Calculated properties

Fe2PBr [P4mm] by LDA (remark: another spin order may be lower) -> net magnetic moment 4.38 μB/formula unit
Ag5V2O8 [P-4] by r²SCAN -> net magnetic moment 0.92 μB/formula unit
CoCu2 [I4/mmm] by GGA-PBEsol (remark: another spin order may be lower) -> net magnetic moment 1.56 μB/formula unit
La2CdPdO6 [P21/c] by r²SCAN -> net magnetic moment 0.00 μB/formula unit
CsWO3(OH) [P21] by r²SCAN -> net magnetic moment 0.00 μB/formula unit
spinel magnesium ferrite by AM05 (remark: not the ground state) -> net magnetic moment 9.37 μB/formula unit
Tl3Y2NpS6 [C2/m] by r2SCAN+rVV10 -> net magnetic moment 0.00 μB/formula unit
Lu5Pt2Sn [I4/mcm] by r²SCAN -> net magnetic moment 0.00 μB/formula unit
NbFeGa [Pnma] by GGA-PBE (remark: another spin order may be lower) -> net magnetic moment 1.88 μB/formula unit
TlSbO3 [I213] by r2SCAN+rVV10 -> net magnetic moment 0.00 μB/formula unit
Li2VSe2 [I222] by GGA-PBE (remark: another spin order may be lower) -> net magnetic moment 2.42 μB/formula unit
Ni8PdPt6 [C2/m] by r²SCAN -> net magnetic moment 9.44 μB/formula unit
RuRh3B4 [Pmm2] by r²SCAN -> net magnetic moment 0.00 μB/formula unit
MgCoSnO4 [Imma] by r²SCAN -> net magnetic moment 0.00 μB/formula unit
SmCoGe [P4/nmm] by HSE (remark: other calculations of this phase find no net moment) -> net magnetic moment 6.35 μB/formula unit
GdNiO2 [P4/mmm] by r²SCAN (remark: another spin order may be lower) -> net magnetic moment 7.97 μB/formula unit